DFT results

| formula | space group | case | theory | result |
|---|---|---|---|---|
| CoSn8 | P-62m | - | PBEsol+DMFT at 600 K with a fixed double counting, paramagnetic | paramagnet's gap by DMFT 0.0 eV; mass enhancement by DMFT 1.11; electronic heat capacity coefficient γ by DMFT, per formula unit 13.5 mJ/(mol K²); largest instantaneous local moment along one axis by DMFT 1.39 μB; paramagnet's largest lasting local moment along one axis by DMFT 0.17 μB |
| Ni3Fe2LiSb3 | Imm2 | double counting: fixed, bands: r2scan, kelvin: 600 | r2SCAN+DMFT at 600 K with a fixed double counting, paramagnetic | paramagnet's gap by DMFT 0.0 eV; paramagnet's largest lasting local moment along one axis by DMFT 2.58 μB; largest instantaneous local moment along one axis by DMFT 2.80 μB |
| GaNi2Ge3 | C2221 | - | r2SCAN+DMFT at 600 K with a fixed double counting, paramagnetic | paramagnet's gap by DMFT 0.0 eV; mass enhancement by DMFT 1.10; electronic heat capacity coefficient γ by DMFT, per formula unit 3.5 mJ/(mol K²); largest instantaneous local moment along one axis by DMFT 0.99 μB; paramagnet's largest lasting local moment along one axis by DMFT 0.00 μB |
| CaMg8TcC10N20 | P-3m1 | double counting: fixed, bands: pbesol, kelvin: 600 | PBEsol+DMFT at 600 K with a fixed double counting, paramagnetic | paramagnet's gap by DMFT 0.0 eV; mass enhancement by DMFT 1.88; electronic heat capacity coefficient γ by DMFT, per formula unit 20.0 mJ/(mol K²); paramagnet's largest lasting local moment along one axis by DMFT 0.60 μB; largest instantaneous local moment along one axis by DMFT 1.45 μB |
| Mn5Ga3 | Cmmm | - | r2SCAN+DMFT at 600 K with a fixed double counting, paramagnetic | paramagnet's gap by DMFT 0.0 eV; largest instantaneous local moment along one axis by DMFT 3.28 μB; paramagnet's largest lasting local moment along one axis by DMFT 3.00 μB |
| Mn4Ni3Cu8Au | P4/mmm | double counting: fixed, kelvin: 600 | r2SCAN+DMFT at 600 K with a fixed double counting, paramagnetic | paramagnet's gap by DMFT 0.0 eV; paramagnet's largest lasting local moment along one axis by DMFT 3.50 μB; largest instantaneous local moment along one axis by DMFT 3.64 μB |
| Ba2MoTcO6 | Fm-3m | double counting: fixed, bands: r2scan, kelvin: 600 | r2SCAN+DMFT at 600 K with a fixed double counting, paramagnetic | paramagnet's gap by DMFT 0.0 eV; paramagnet's largest lasting local moment along one axis by DMFT 1.18 μB; largest instantaneous local moment along one axis by DMFT 1.98 μB |
| ZnCo2Zr | Fm-3m | double counting: fixed, kelvin: 600 | PBEsol+DMFT at 600 K with a fixed double counting, paramagnetic | paramagnet's gap by DMFT 0.0 eV; mass enhancement by DMFT 1.40; electronic heat capacity coefficient γ by DMFT, per formula unit 3.3 mJ/(mol K²); paramagnet's largest lasting local moment along one axis by DMFT 0.10 μB; largest instantaneous local moment along one axis by DMFT 1.41 μB |
| Ni2FeAc | R-3m | double counting: fixed, bands: r2scan, kelvin: 600 | r2SCAN+DMFT at 600 K with a fixed double counting, paramagnetic | paramagnet's gap by DMFT 0.0 eV; paramagnet's largest lasting local moment along one axis by DMFT 2.04 μB; largest instantaneous local moment along one axis by DMFT 2.42 μB |
| LiNbFe2P2 | P4/nmm | double counting: fixed, bands: r2scan, kelvin: 600 | r2SCAN+DMFT at 600 K with a fixed double counting, paramagnetic | paramagnet's gap by DMFT 0.0 eV; paramagnet's largest lasting local moment along one axis by DMFT 1.08 μB; largest instantaneous local moment along one axis by DMFT 1.96 μB |
| Ti3SiC | Cmcm | - | PBEsol+DMFT at 600 K with a fixed double counting, paramagnetic | paramagnet's gap by DMFT 0.0 eV; mass enhancement by DMFT 1.16; electronic heat capacity coefficient γ by DMFT, per formula unit 9.1 mJ/(mol K²); largest instantaneous local moment along one axis by DMFT 1.60 μB; paramagnet's largest lasting local moment along one axis by DMFT 0.11 μB |
| NaLaV2O5F | Pmma | double counting: following, bands: r2scan, kelvin: 600 | r2SCAN+DMFT at 600 K, paramagnetic | paramagnet's gap by DMFT 0.0 eV; paramagnet's largest lasting local moment along one axis by DMFT 1.11 μB; largest instantaneous local moment along one axis by DMFT 1.77 μB |
| Rh3NiCo2Li2 | P-6m2 | double counting: fixed, kelvin: 600 | PBEsol+DMFT at 600 K with a fixed double counting, paramagnetic | paramagnet's gap by DMFT 0.0 eV; mass enhancement by DMFT 2.00; electronic heat capacity coefficient γ by DMFT, per formula unit 59.4 mJ/(mol K²); paramagnet's largest lasting local moment along one axis by DMFT 1.00 μB; largest instantaneous local moment along one axis by DMFT 1.70 μB |
| RhVO4 | Cmmm | double counting: following, bands: pbesol, kelvin: 600 | PBEsol+DMFT at 600 K, paramagnetic | paramagnet's gap by DMFT 0.0 eV; paramagnet's largest lasting local moment along one axis by DMFT 0.06 μB; largest instantaneous local moment along one axis by DMFT 1.33 μB |
| Co4SnSb12 | Im-3 | - | PBEsol+DMFT at 600 K with a fixed double counting, paramagnetic | paramagnet's gap by DMFT 0.0 eV; mass enhancement by DMFT 1.13; electronic heat capacity coefficient γ by DMFT, per formula unit 14.8 mJ/(mol K²); largest instantaneous local moment along one axis by DMFT 1.33 μB; paramagnet's largest lasting local moment along one axis by DMFT 0.10 μB |
| AcVGe3 | P63/mmc | double counting: fixed, bands: r2scan, kelvin: 600 | r2SCAN+DMFT at 600 K with a fixed double counting, paramagnetic | paramagnet's gap by DMFT 0.0 eV; mass enhancement by DMFT 1.25; electronic heat capacity coefficient γ by DMFT, per formula unit 5.9 mJ/(mol K²); paramagnet's largest lasting local moment along one axis by DMFT 0.32 μB; largest instantaneous local moment along one axis by DMFT 1.89 μB |